DFT results

Within HSE06, Pt₄Pd in R-3m is found to have a formation energy of 0.0 eV/atom.

Within r2SCAN, HfZr₂SnC₄ in P3m1 is found to have a formation energy of -0.2 eV/atom.

Within HSE06+D3(BJ), Mo₂ZrVSe₈ in Pmm2 is found to have a formation energy of -0.8 eV/atom.

W3Cr5 in P4/mmm was studied in HSE06, where its formation energy equals 0.7 eV/atom.

BaAuSb in P6₃/mmc was studied in r2SCAN+rVV10, where its formation energy equals -1.1 eV/atom.

Within r2SCAN, Zr6FeGa2 in P-62m is found to have a formation energy of -0.3 eV/atom.

Within r2SCAN-L, hexagonal GaS is found to have a formation energy of -0.8 eV/atom. In experiments on it, the formation enthalpy is -209.3 kJ/mol (298 K).

Within r2SCAN+rVV10, Na₂InGaGe₄N₈ in P1 is found to have a formation energy of -0.4 eV/atom.

Fe2TaSi in Fm-3m was studied in r2SCAN, where its formation energy equals -0.3 eV/atom.

Within r2SCAN, Zr6PtSn2 in P-62m is found to have a formation energy of -0.7 eV/atom.

Within r2SCAN, K₂BeO₂ in P2₁/c is found to have a formation energy of -2.0 eV/atom.

Within r2SCAN, YbMgGa4 in P-6m2 is found to have a formation energy of -0.5 eV/atom.